Pr2Co6Al19 [C2/m] | r²SCAN | energy of formation -0.4 eV/atom